Computed values

Within VASP (PBEsol with hybrid band edges), WS2 (dopant: Sb, doping density: 10^18.5/cm³, growth: 650 °C at anion share 0.3) is found to have a log10 of the holes per cm³ of 16.15 and a supersaturation of 0.997 eV.

Within at 0 K, r2SCAN, K3V5O14 (P31m) is found to have a largest clamped Pockels coefficient r of 15.67 pm/V, a clamped n³r in the best direction of 117.2 pm/V and a largest clamped n³r over the permittivity along the field of 8.60 pm/V.

TiGe3 (I4/mmm) was studied in r2SCAN, where its lowest optical phonon at the zone centre (negative if imaginary) equals 25.52 cm⁻¹.

Within PBEsol, half-Heusler TiRhSb (No. 216) is found to have a hole mass (harmonic mean over directions) of 0.694 m_e, a shear modulus (Hill average) of 60.79 GPa, a Young's modulus (Hill average) of 161.6 GPa, an elastic constant C11 of 230.3 GPa and an elastic constant C12 of 121.2 GPa.

Within LDA, L12 Ni3Ge (Pm-3m) is found to have a calculated band gap of 0.0 eV.

Within r2SCAN, HfZrTc (No. 63) is found to have a formation energy of -0.4 eV/atom.

LaNiZn4 (No. 187) was studied in r2SCAN, where its magnetic moment equals 0.0 μB/atom.

MgSnO2 (No. 160) was studied in PBEsol, where its formation energy equals -1.7 eV/atom.

LiCuSn (No. 194) was studied in phonons alone in r2SCAN, at 300 K, where its mean free path of electrons at 300 K in r2SCAN equals 9.3 nm.

In_Se^× in β-indium monoselenide (No. 194) (Se-rich limit, 32-atom supercell) was studied in PBE+D3(BJ), where its formation energy equals 3.5 eV.

Within r2SCAN+rVV10, InAl3As4 (P-43m) (remark: without LO-TO splitting) is found to have a highest zone-center phonon of 371 cm-1.

Within the Bethe-Salpeter equation (on r2SCAN's bands, from HSE06's gap), SrPbBr2F2 (No. 99) (gap: HSE06) is found to have a photon energy of the first bright exciton (counted from HSE06's gap) of 4.01 eV.